Calculated properties

formula	symmetry	functional	result
YScAg2Ge2	P3m1	r²SCAN	plasma energy 1.45 eV; square root of the mean-square Fermi velocity 3.62 ×10⁵ m/s; interconnect figure of merit ρλ 98.5 ×10⁻¹⁶ Ω m²; lowest plasma frequency ωp 1.02 eV; largest principal value of ωp 1.62 eV; ρ × λ (best axis) 82.1 ×10⁻¹⁶ Ω m²
LiCuO2	I41/a	r2SCAN+U	shear modulus 55 GPa; E 139 GPa